First-principles data

crystal  symmetry  method  result  measured
Ba5Au2O2  C2/m  r2SCAN+rVV10  colour CIELAB (L*) 66; colour CIELAB (a*) 6; colour CIELAB (b*) 47; colour CIELAB (C*) 47  -
tetragonal perovskite barium metatitanate  -  hybrid DFT (HSE06)  calculated least direct gap 3.69 eV; calculated band gap with spin-orbit coupling 3.31 eV  smallest direct gap 3.13 eV (tetragonal, single crystal, 298 K, from k^2 extrapolation, optical absorption edge), band gap 3.3 eV (n-type)